Ca6RhPt intermetallic (P-31c, #163), neutral Pt(Rh), cell size N_atoms = 32 by r2SCAN => average outward displacement of the defect's nearest neighbors 0.043 Å, maximum host-atom displacement 0.044 Å
Ti2Nb3Mo4 (P-3m1), (01-11) surface by r2SCAN+rVV10 => E_surf 3.0 J m⁻²
CsNpBr6 (C2/c) by HSE06 => calculated minimum direct energy gap 1.77 eV
Ca4NiO6 (R-3c), Cl on O's site, in equilibrium with the phases into which the crystal would decompose by r2SCAN with HSE06 band edges (remark: further charges may be stable) => formation energy (charge 0, Fermi level at VBM) 2.43 eV
β-K2CO3 (C2/c), N on O's site, site 8f at 0.17 0.4 0.69, in the growth that favours it most by r2SCAN with HSE06 band edges => formation energy (charge 0, Fermi level at VBM) 1.76 eV, formation energy (charge -1, Fermi level at VBM) 5.17 eV
BaAgAu2Sn intermetallic (I-4m2, #119) by r2SCAN => reflectance at a wavelength of 450 nm 49 %, reflectance at a wavelength of 550 nm 63 %, reflectance at a wavelength of 633 nm 64 %, reflectance at a wavelength of 650 nm 63 %
cadmium beryllium oxide (Cd3BeO4) (Pmn21, #31) by r2SCAN => electron effective mass mn* (density of states) 0.20 mₑ, effective density of states for electrons at T = 300 K 2.2e+18 cm⁻³, energy separation to the next conduction band 3.41 eV, mh* 1.6 mₑ, density of states effective mass of holes 1.8 mₑ, effective density of states in the valence band at 300 K 6e+19 cm⁻³
Ag3Sn (Pmm2) by r2SCAN (remark: doubtful) => electron-phonon coupling parameter 0.454, 300 K electron mean free path 12.05 nm